Simulation summary

α-NiS (P6₃/mmc), double counting: fixed, kelvin: 600 by PBEsol+DMFT at 600 K with a fixed double counting, paramagnetic → largest long-lived local moment of the paramagnet along a single axis from dynamical mean-field theory 0.20 μB, maximum root-mean-square z component of the instantaneous local moment in DMFT 1.11 μB